r2SCAN+rVV10 predicts that a self-localized hole in orthorhombic K2Te3 (space group Pnma) (remark: no self-trapped carrier was found) has a self-trapping energy of 0.00 eV.
r2SCAN with the coupling to phonons gives rhombohedral LiBeSc2Ti4N7 (space group R3m) a Sommerfeld constant γ from r2SCAN of 17.27 mJ/(mol K²).
r²SCAN gives monoclinic FeNiPt (space group Cc) a ρλ figure of merit along the worst transport axis of 14.0 ×10⁻¹⁶ Ω m² and a transport spin polarization Pt of 70 %.
MACE-MPA-0 (machine-learned potential) gives trigonal Ba2SrZn2 (space group P-3m1) a modulus of rigidity (Hill average) of 10.73 GPa, a polycrystalline Young's modulus (Hill) of 27.15 GPa, a second-order elastic constant C11 of 36.97 GPa, a second-order elastic constant C12 of 14.28 GPa, a second-order elastic constant C13 of 12.38 GPa and a second-order elastic constant C33 of 25.00 GPa.
r2SCAN+rVV10 gives triclinic C10H14CoN8O2 (space group P-1) an O NQCC (absolute value) of 7.08 MHz and a highest NQR transition frequency for O of 1.96 MHz.
r²SCAN predicts that rhombohedral CuAu4ZnAl2 (space group R-3m) has a colour parameter L* of 85, a CIE a* of 0.00, a CIELAB b* of 0.00 and a C* (CIELAB color) of 0.00.
HSE06 gives the (11-20) surface of AgCl (space group R3m) (4.2 Å film) (remark: doubtful: it includes the strain energy of another functional's geometry) a surface energy γ of 0.1 J m⁻².
r2SCAN with HSE06 band edges gives S on F's site in BaMgF4 (space group Cmc21) (site 4a at 0 0.08 0.55) (remark: further charges may be stable) an E(0/−1) - E_VBM of 4.54 eV and an E_CBM - E(0/−1) of 4.77 eV.